First-principles data

- monoclinic HfO2, nearest-neighbor F_i–Lu_Hf pair: hybrid DFT (HSE06) (remark: Lu_Hf–F_i(+1) can rearrange into a lower defect; the host may rearrange around Lu_Hf–F_i(+1); a lower state of Lu_Hf–F_i(+1) may be missing; Lu_Hf–F_i can rearrange into a lower defect; F_i(+1) can rearrange into a lower defect; F_i can rearrange into a lower defect) binding energy (positive if they attract) (Fermi level at the host's own trapped hole's level) 0.73 eV
- 4H-SiC, nearest-neighbor V_C–S_C pair: DFT (r2SCAN) binding energy (positive if they attract) (S_C(+2) + v_C(+1) → S_C–v_C(+3)) -0.22 eV, binding energy (positive if they attract) (S_C(+2) + v_C(0) → S_C–v_C(+2)) 0.98 eV, binding energy (positive if they attract) (S_C(+1) + v_C(0) → S_C–v_C(+1)) 2.00 eV, binding energy (positive if they attract) (S_C(+1) + v_C(-1) → S_C–v_C(0)) 2.93 eV
- monoclinic ZrO2 (P21/c), F on O's site next to a vacancy of Zr: PBE0 (remark: F_O–v_Zr can rearrange into a lower defect; v_Zr can rearrange into a lower defect) binding energy (positive if they attract) (F_O(+1) + v_Zr(-4) → F_O–v_Zr(-3)) 1.61 eV